## I-4 BPO4(100) on P-4m2 InGaSb2(100) [zincblende (110)]
r²SCAN+rVV10 with HSE06 band edges results
valence offset (film less substrate): -5.16 eV
conduction offset (film less substrate): 4.36 eV

## Mn2Au9Ag [P4/mmm], neutral antisite Mn on the Au sublattice (site 1 of 4), supercell size: 24 atoms, reference: pure elements
r2SCAN results
remark: not the ground state
formation energy: -0.58 eV

## InGaSbAs [P4/nmm]
OFR2 results
calculated band gap: 0.00 eV

## Mg3Ag7Hg2 [C2/m]
r2SCAN results
magnetic moment: 0.00 μB/atom